hexagonal Cs₂H₆Mn [P6₃mc] by DFT-r2SCAN -> volume of the conventional unit cell (18 atoms) 338.8 Å³
cubic BiCa₆N₂Sb [Fm3̄m] by PET-OMAD-S+D3(BJ) (machine-learned potential) -> unit cell volume (40 atoms) 856.1 Å³, volume per atom 21.40 Å³
tetragonal AlAu₂Lu₂ [P4/mbm] by DFT-r2SCAN -> volume of the unit cell 212.7 Å³, number of atoms in the cell 10
cubic Mo₂Rh [Fd3̄m] by DFT-HSE06 -> cell volume (Z = 8) 367.4 Å³, volume per atom 15.31 Å³
trigonal As₃Na₁₃Sc₂ [P3̄m1] by DFT-r2SCAN -> unit cell volume (Z = 1) 615.1 Å³
B2 CoTi [Pm3̄m] by MEAM (force field) -> unit cell volume 24.93 Å³, number of atoms in the cell 2
rhombohedral GaNTi₂ [R3m] by TM -> unit-cell volume (hexagonal axes) 154.0 Å³, number of atoms in the cell 12
orthorhombic NTaTi [Cmmm] by DFT-PBE -> unit cell volume 156.1 Å³, number of formula units Z 4
AuGaSe2 [Pna21] by DFT-PBEsol -> cell volume V (16 atoms) 387.0 Å³
WCo2Zn [P4/mmm] by DFT-r2SCAN -> unit-cell volume (Z = 1) 48.49 Å³
orthorhombic C₂NiZr [Pnma] by DFT-PBE -> volume of the unit cell 159.7 Å³, number of atoms in the cell 16
orthorhombic PbSnTi₄ [Amm2] by DFT-PBEsol -> cell volume (Z = 2) 216.5 Å³, volume per atom 18.04 Å³
tetragonal Hg₂Rh [P4/mmm] by DFT-r2SCAN -> cell volume 63.72 Å³, number of atoms in the cell 3
tetragonal ordered In₀.₇₅Al₀.₂₅S [I4̄2m] by DFT-PBEsol -> unit cell volume (16 atoms) 371.2 Å³
h-NSc by PET-MAD-S 1.6 (machine-learned potential) -> volume of the unit cell (Z = 2) 53.27 Å³
rhombohedral BiLiO₃ [R3c] by DFT-PBEsol -> unit cell volume (hexagonal axes) 349.1 Å³, number of atoms in the cell 30, volume per atom 11.64 Å³